{"compound": "Sm4GaSbS9", "space_group": "Aea2", "method": "optB86b-vdW", "conventional cell volume [Å³]": 2706, "number of atoms in the cell": 120}
{"compound": "BaSrFe2Rh2P4", "space_group": "C222", "method": "PBEsol", "cell volume [Å³]": 354.1, "number of atoms in the cell": 20}